DFT results

At the r²SCAN level, Zr2Ni6Ge (P-3m1) shows an interband ε2 (3 eV) of 15 and an interband ε2 (5 eV) of 8.2.

According to r²SCAN, SrMgRhZn2 (P4/mmm) has an interband ε2 (3 eV) of 8.4 and an interband ε2 (5 eV) of 5.3.

At the r²SCAN level, YCu2Zn2 (P4/nmm) shows an interband ε2 (0.5 eV) of 107, an interband ε2 (0.75 eV) of 46, an interband ε2 (1 eV) of 36, an interband ε2 (1.25 eV) of 18, an interband ε2 (1.5 eV) of 11 and an interband ε2 (2 eV) of 6.4.

According to r²SCAN, Sc4Pd2CuGa (R-3m) has an interband ε2 (0.5 eV) of 99, an interband ε2 (0.75 eV) of 37, an interband ε2 (1 eV) of 15, an interband ε2 (1.25 eV) of 8.4, an interband ε2 (1.5 eV) of 7.0 and an interband ε2 (2 eV) of 7.5.

According to r²SCAN, Ag6Au5 (C2/m) has an interband ε2 (0.5 eV) of 88, an interband ε2 (0.75 eV) of 32, an interband ε2 (1 eV) of 15, an interband ε2 (1.25 eV) of 13, an interband ε2 (1.5 eV) of 11 and an interband ε2 (2 eV) of 5.1.

According to r2SCAN+rVV10, Zr2TaTe6 (C2/m) has an interband ε2 (3 eV) of 6.1 and an interband ε2 (5 eV) of 11.

At the r2SCAN+rVV10 level, PdAu2Te4 (Imma) shows an interband ε2 (3 eV) of 8.3 and an interband ε2 (5 eV) of 7.4.

At the r²SCAN level, Ti5Si3O (P63/mcm) shows an interband ε2 (3 eV) of 13 and an interband ε2 (5 eV) of 8.1.

According to r2SCAN+rVV10, LaPd4Bi4 (I4/m) has an interband ε2 (0.5 eV) of 67, an interband ε2 (0.75 eV) of 39, an interband ε2 (1 eV) of 27, an interband ε2 (1.25 eV) of 29, an interband ε2 (1.5 eV) of 24 and an interband ε2 (2 eV) of 17.

At the r²SCAN level, Cu3Ga (Pm-3m) shows an interband ε2 (0.5 eV) of 38, an interband ε2 (0.75 eV) of 15, an interband ε2 (1 eV) of 4.7, an interband ε2 (1.25 eV) of 2.7, an interband ε2 (1.5 eV) of 3.4 and an interband ε2 (2 eV) of 12.

According to r²SCAN, BaAg2Sn (R-3m) has an interband ε2 (3 eV) of 6.9 and an interband ε2 (5 eV) of 4.2.

At the r²SCAN level, CaZn4 (I4/mmm) shows an interband ε2 (0.5 eV) of 45, an interband ε2 (0.75 eV) of 42, an interband ε2 (1 eV) of 20, an interband ε2 (1.25 eV) of 17, an interband ε2 (1.5 eV) of 19 and an interband ε2 (2 eV) of 11.

At the r²SCAN level, Y3Ir3Zn (Cmcm) shows an interband ε2 (0.5 eV) of 46, an interband ε2 (0.75 eV) of 35, an interband ε2 (1 eV) of 32, an interband ε2 (1.25 eV) of 31, an interband ε2 (1.5 eV) of 30 and an interband ε2 (2 eV) of 18.

According to r2SCAN+rVV10, Sr2RhPt3Bi4 (P-4m2) has an interband ε2 (0.5 eV) of 61, an interband ε2 (0.75 eV) of 31, an interband ε2 (1 eV) of 26, an interband ε2 (1.25 eV) of 20, an interband ε2 (1.5 eV) of 17 and an interband ε2 (2 eV) of 12.

At the r²SCAN level, Ca2Ni4AlGe3 (P-4m2) shows an interband ε2 (0.5 eV) of 93, an interband ε2 (0.75 eV) of 45, an interband ε2 (1 eV) of 27, an interband ε2 (1.25 eV) of 20, an interband ε2 (1.5 eV) of 14 and an interband ε2 (2 eV) of 12.

According to r²SCAN, YCu3Zn (I4mm) has an interband ε2 (3 eV) of 7.3 and an interband ε2 (5 eV) of 5.8.

According to r²SCAN, Mg2TiPd3 (Cmmm) has an interband ε2 (0.5 eV) of 62, an interband ε2 (0.75 eV) of 39, an interband ε2 (1 eV) of 28, an interband ε2 (1.25 eV) of 20, an interband ε2 (1.5 eV) of 20 and an interband ε2 (2 eV) of 17.

At the r²SCAN level, Ca2Pt3CuGa4 (P-4m2) shows an interband ε2 (0.5 eV) of 103, an interband ε2 (0.75 eV) of 66, an interband ε2 (1 eV) of 43, an interband ε2 (1.25 eV) of 29, an interband ε2 (1.5 eV) of 21 and an interband ε2 (2 eV) of 12.

At the r²SCAN level, La2In3Ga (Pmm2) shows an interband ε2 (3 eV) of 14 and an interband ε2 (5 eV) of 8.5.

According to r²SCAN, Zr3Rh2Au (P4/mmm) has an interband ε2 (3 eV) of 8.9 and an interband ε2 (5 eV) of 11.

At the r²SCAN level, Ca5PdIn4 (P4/mmm) shows an interband ε2 (3 eV) of 7.2 and an interband ε2 (5 eV) of 4.8.

According to r²SCAN, Ca2Ni4SbAs3 (P-4m2) has an interband ε2 (0.5 eV) of 67, an interband ε2 (0.75 eV) of 42, an interband ε2 (1 eV) of 29, an interband ε2 (1.25 eV) of 19, an interband ε2 (1.5 eV) of 12 and an interband ε2 (2 eV) of 8.2.

At the r²SCAN level, TbNi4P2 (P42/mnm) shows an interband ε2 (0.5 eV) of 106, an interband ε2 (0.75 eV) of 51, an interband ε2 (1 eV) of 29, an interband ε2 (1.25 eV) of 25, an interband ε2 (1.5 eV) of 20 and an interband ε2 (2 eV) of 14.

At the r²SCAN level, Sc3Pd2Al7 (R-3m) shows an interband ε2 (3 eV) of 15 and an interband ε2 (5 eV) of 8.4.